{"compound": "NiK2S2", "space_group": "No. 71", "method": "r²SCAN", "electron effective mass along the a axis [m_0]": 0.51, "conduction-band effective mass along b [m_0]": 0.91, "electron effective mass m_e* along the c direction [m_0]": 36}
{"compound": "SnAg2AsTe4", "space_group": "No. 10", "method": "r2SCAN+rVV10", "bulk modulus B [GPa]": 62}
{"compound": "BaSrLa4Cd2O10", "space_group": "I422", "method": "PBEsol+U", "calculated min. direct gap [eV]": 2.816}
{"compound": "rock salt scandium monosulphide", "system": "-0.75% uniaxial strain along [001]", "method": "GGA-PBEsol", "mean density of states in a window of roughly ±0.2 eV centred on E_F [states/eV per atom]": 0.500, "average electron speed at the Fermi level [10⁵ m/s]": 7.585, "strain energy [meV atom⁻¹]": 0.861, "uniaxial stress σ (positive in tension) [GPa]": -2.172}
{"compound": "Fe5Sc2C4", "space_group": "No. 69", "method": "r²SCAN", "absorption cross section per unit volume of a small sphere in water from 400 to 700 nm [μm²/μm³]": 13, "absorption cross section per unit volume of a small sphere in water from 700 to 1350 nm [μm²/μm³]": 5.2}
{"compound": "In3Sc2La", "space_group": "No. 123", "system": "Ti substituting for Sc, 1 in 8", "method": "PBEsol+DMFT", "long-time d-shell moment in the paramagnet (maximum over sites) [μ_B]": 0.549, "largest equal-time local magnetic moment of any d shell [μ_B]": 1.775}
{"compound": "Zn9Ag2Y", "space_group": "No. 166", "method": "r²SCAN", "bulk modulus B [GPa]": 92}
{"compound": "1L-antimonene on a ruthenium aluminide (110) electrode", "method": "r2SCAN+rVV10 with HSE06 band edges", "remark": "the sheet didn't stay whole; this method failed a lab check: a barrier's change between two contacts, against spectra", "n-type Schottky barrier height [eV]": 0.870, "p-type Schottky barrier height [eV]": 0.599}
{"compound": "maricite-type VMgAgO4", "system": "Ni substituting for Mg", "method": "r2SCAN with HSE06 band edges", "E(+1/0) - E_VBM [eV]": 0.65, "E_CBM - E(+1/0) [eV]": 3.17, "E(0/-1) - E_VBM [eV]": 3.09}
{"compound": "MnTeSe4", "space_group": "No. 12", "method": "r2SCAN+rVV10", "volume per atom [Å3/atom]": 24}
{"compound": "In2AsSb", "space_group": "No. 129", "method": "LDA", "remark": "doubtful: it includes the strain energy of another functional's geometry", "heat of formation [eV per atom]": 0.0}
{"compound": "hexagonal gallium mononitride", "system": "C substituting for Ga complexed with Zn substituting for Ga", "method": "r²SCAN", "E(+1/0) - E_VBM [eV]": 0.46}
{"compound": "Ca3Rh(CN)3", "space_group": "P63/m", "method": "r2SCAN with spin–orbit coupling", "remark": "The undoped crystal's own electrons and holes change the coefficient by 10 μV/K or more up to 10¹⁸ per cm³ at 600 K and up to 10¹⁹ at 900 K, and the second set's often at heavier doping and lower temperature too. Those values, of which some even have their sign reversed, hang on the gap, and on giving electrons and holes the same relaxation time. r2SCAN usually makes a gap too narrow. HSE06 gives these bands a gap of 1.29 eV", "undoped electrical conductivity over relaxation time at 600 K [×10¹⁸ per Ω m s]": 0.0045, "undoped electrical conductivity over relaxation time at 900 K [×10¹⁸ per Ω m s]": 0.11}
{"compound": "Ir2TaZr", "space_group": "No. 123", "system": "(1 1 0)-oriented surface, 8.4 Å film", "method": "GGA-PBEsol", "mean density of states in a window of roughly ±0.2 eV centred on E_F [states/eV per atom]": 0.973}
{"compound": "Pd2PrSi2", "space_group": "No. 139", "system": "(1 0 3)-oriented surface, Pd-terminated, with Si beneath", "method": "r²SCAN", "work function [eV]": 3.9}
{"compound": "CuFrO", "space_group": "No. 63", "method": "r2SCAN+rVV10", "electron effective mass [m_0]": 0.60}
{"compound": "Nb3AtBr7", "space_group": "No. 156", "method": "r2SCAN+rVV10", "remark": "Two compounds that might be among its lowest competing phases, Nb6At11 (structure by analogy, space group Pccn, with 68 atoms in its primitive cell) and Nb12At21Br (structure by analogy, space group Pcc2, with 68 atoms in its primitive cell), went uncalculated, so the energy above the hull may be too low", "energy above hull (E_hull) [meV atom⁻¹]": 14}
{"compound": "MnCo3Sb12", "space_group": "R-3", "method": "r²SCAN", "magnitude of the Mn spin magnetic moment with spin-orbit coupling [μ_B]": 3.06, "magnitude of the Co spin magnetic moment with spin-orbit coupling [μ_B]": 0.30, "total spin moment M_spin with spin–orbit coupling (SOC) [μB per formula unit]": 2.05}
{"compound": "HfZr2Ni4As4", "space_group": "Pm", "method": "r²SCAN", "NN Ni–As separation [Å]": 2.35, "NN Zr–As separation [Å]": 2.61, "NN Hf–As separation [Å]": 2.73}
{"compound": "Ru5WTi4", "space_group": "No. 123", "method": "r²SCAN", "spectral reflectance R(λ) at 450 nm [%]": 62, "spectral reflectance R(λ) at 550 nm [%]": 58, "spectral reflectance R(λ) at 633 nm [%]": 57, "spectral reflectance R(λ) at 650 nm [%]": 57}
{"compound": "TlNi3O6", "space_group": "C2/m", "method": "r2SCAN+U shifted to the HSE06 gap", "n(0)": 2.71, "clamped-ion dielectric permittivity ε(∞)": 7.35, "real refractive index (589 nm)": 3.60, "long-wavelength refractive-index anisotropy": 0.333, "birefringence value (Δn) at λ = 589 nm": 0.740, "direct absorption onset at α = 1 μm⁻¹ [eV]": 1.95}
{"compound": "alpha-ZrNCl", "space_group": "Pmmn", "method": "r2SCAN+rVV10", "average net Bader charge per Zr atom [e]": 2.40, "average net Bader charge per N atom [e]": -1.70, "average net Bader charge per Cl atom [e]": -0.70}
{"compound": "Pd2Te3", "space_group": "No. 164", "method": "r2SCAN+rVV10", "remark": "without LO-TO splitting", "highest Γ-point phonon frequency [cm-1]": 174}
{"compound": "Ta2LaSrO3N3", "space_group": "No. 1", "method": "r²SCAN", "energy above hull (E_hull) [meV atom⁻¹]": 44, "atomisation energy per atom [eV per atom]": 6.87, "density ρ [g/cm³]": 8.52, "ΔH_f (incl. SOC) [eV per atom]": -2.417}
{"compound": "Rh2YB2C", "space_group": "No. 139", "system": "(1 0 0)-oriented surface, 3.7 Å film", "method": "PBEsol+DMFT", "long-time d-shell moment in the paramagnet (maximum over sites) [μ_B]": 0.058, "largest equal-time local magnetic moment of any d shell [μ_B]": 1.193, "m*/m_band": 1.065}
{"compound": "1T-PdTe2(0001) grown on hexagonal AuSn(10-10)", "method": "r2SCAN+rVV10", "W_sep [J m⁻²]": 0.79, "minimum atom–atom distance between film and substrate [Å]": 2.80, "work function difference (PdTe2 minus AuSn) [eV]": 0.53}
{"compound": "Zr2Y3N4", "space_group": "No. 12", "method": "r²SCAN", "density ρ [g/cm³]": 6.09, "energy relative to competing phases [meV atom⁻¹]": 42, "atomisation energy per atom [eV per atom]": 6.50, "density of states at the Fermi level [per eV per atom]": 0.29}
{"compound": "Sn2S3O12", "space_group": "No. 148", "method": "r²SCAN", "r2SCAN gap without SOC [eV]": 3.77}
{"compound": "monoclinic HZO(001) [ferroelectric hafnia (100)] deposited on cubic barium selenide (100)", "method": "r2SCAN+rVV10 with HSE06 band edges", "valence-band edge of HfZrO4 above that of BaSe [eV]": -2.14, "conduction-band edge of HfZrO4 above that of BaSe [eV]": 0.92}
{"compound": "Pd3Na2O4", "space_group": "No. 71", "system": "at 300 K", "method": "r²SCAN", "phonon frequency at which cumulative κ_lat reaches 50% of the total [cm-1]": 91, "phonon frequency at which cumulative κ_lat reaches 90% of the total [cm-1]": 174}
{"compound": "half-Heusler PtTiGe", "system": "Ti vacancy defect", "method": "r2SCAN with HSE06 band edges", "E(+1/0) - E_VBM [eV]": 0.42, "E_CBM - E(+1/0) [eV]": 1.20, "E(0/-1) - E_VBM [eV]": 0.50, "E_CBM - E(0/-1) [eV]": 1.13, "E(-1/-2) - E_VBM [eV]": 0.59, "E_CBM - E(-1/-2) [eV]": 1.03}
{"compound": "Ga4Pd2Sc", "space_group": "No. 166", "method": "GGA-PBEsol", "bulk modulus B [GPa]": 115}